tetragonal Cs3AgAuCl2Br3 (I4mm) by r2SCAN meta-GGA → volume 37 Å³/atom
hexagonal LiCaGa4 (P-6m2) by r2SCAN meta-GGA → volume 19 Å³/atom